{"formula": "Li4WO5", "sg": "I4, tetragonal", "xc": "SevenNet-l3i5 (machine-learned potential)", "volume of the conventional unit cell [Å³]": 185.9, "number of formula units Z": 2}
{"formula": "InTaO4", "sg": "Cmmm, orthorhombic", "xc": "DFT (PBEsol)", "conventional cell volume [Å³]": 148.6, "number of atoms in the cell": 12}